Within r²SCAN, CrRh2S4 [Fd-3m] is found to have a M_tot per f.u. of 0.00 μB.
CoNi4Cu3 [P2/m] was studied in WC (remark: another spin order may be lower), where its total spin moment per formula unit equals 3.36 μB.